Computed values

When CoSbTe (P2/m) is calculated with r2SCAN, the unit cell volume is 125.8 Å³ and the number of atoms in the cell is 6.